DFT results

rhombohedral FrOsF6 (R-3); SCAN+rVV10; energy of formation: -2.3 eV/atom
tetragonal FeCoRh (I4mm); r2SCAN with spin–orbit coupling; orbital moments (spins along c, Co): 0.060 μB; orbital moments (spins along a, Co): 0.063 μB